First-principles data

1. BiO19Ta7 (P-6c2), Ta antisite on the Bi site (Ta_Bi): r2SCAN with HSE06 band edges number of unpaired electrons in the +2 charge state 0.00, number of unpaired electrons in the +1 charge state 1, number of unpaired electrons in the 0 charge state 2
2. Cu2HfTe3 (C2/m), Cu antisite on the Hf site (Cu_Hf): r2SCAN with HSE06 band edges number of unpaired electrons in the -1 charge state 2, number of unpaired electrons in the -2 charge state 1
3. γ-yttrium pyrosilicate, Y monovacancy (V_Y): r2SCAN with HSE06 band edges number of unpaired electrons in the -2 charge state 1, number of unpaired electrons in the -3 charge state 0.00
4. MgO10P2Ti2 (P21/c), N-on-O substitution (N_O), 4e site (0.26, 0.51, 0.18): r2SCAN with HSE06 band edges number of unpaired electrons in the +1 charge state 2, number of unpaired electrons in the 0 charge state 1, number of unpaired electrons in the -1 charge state 0.00
5. GaVO4 (C2/m), N on O's site, site 4i at 0.14 0 1.0: r2SCAN with HSE06 band edges number of unpaired electrons in the +3 charge state 0.00, number of unpaired electrons in the +2 charge state 1, number of unpaired electrons in the +1 charge state 0.00, number of unpaired electrons in the -1 charge state 0.00
6. zincblende gallium arsenide (F-43m), Co at an interstitial site (Co_i): r2SCAN with HSE06 band edges (remark: further charges may be stable) number of unpaired electrons in the +1 charge state 2